Simulation summary

Within HSE06, IrAgCu2Al4 (P3m1) is found to have a conventional cell volume (Z = 1) of 121.0 Å³.
Within PBE, monoclinic Si2GeSn (Cm) is found to have a conventional cell volume of 604.4 Å³ and a number of formula units Z of 6.
Nb4C3N (Cmmm) was studied in r²SCAN+SOC, where its conventional cell volume equals 178.8 Å³ and its number of atoms in the cell equals 16.
rhombohedral Li4NaNBr2 (R-3m) was studied in PBEsol, where its conventional cell volume (hexagonal axes, Z = 3) equals 390.6 Å³.
orthorhombic ordered Ge0.875Sn0.125 (Amm2) was studied in GFN1-xTB (tight binding), where its conventional cell volume equals 403.7 Å³, its number of atoms in the cell equals 16 and its volume per atom equals 25.23 Å³.
monoclinic ReSeTe (Pm) was studied in rVV10, where its conventional cell volume (Z = 2) equals 144.7 Å³ and its volume per atom equals 24.12 Å³.
monoclinic Nb2Sn3Ni3Li4O16 (Cm) was studied in r²SCAN+U, where its conventional cell volume (Z = 2) equals 618.2 Å³.
tetragonal ZnBeSi2As4 (I-42m) was studied in PBEsol+D3, where its conventional cell volume equals 313.7 Å³ and its number of formula units Z equals 2.
Sr7Cu8GeO16 (I4mm) was studied in r²SCAN+U, where its conventional cell volume equals 854.4 Å³, its number of atoms in the cell equals 64 and its volume per atom equals 13.35 Å³.
trigonal ZrSe2 (P-3m1) was studied in GFN1-xTB (tight binding) (remark: doubtful: it relaxed to a cell whose proportions differ from the given one's by over 8%), where its conventional cell volume equals 73.32 Å³ and its number of formula units Z equals 1.
chalcopyrite SnZnP2 was studied in HSE06, where its conventional cell volume (Z = 4) equals 364.5 Å³.
monoclinic TlNaKI3 (P21/m) was studied in r²SCAN+rVV10, where its conventional cell volume (Z = 2) equals 478.8 Å³ and its volume per atom equals 39.90 Å³.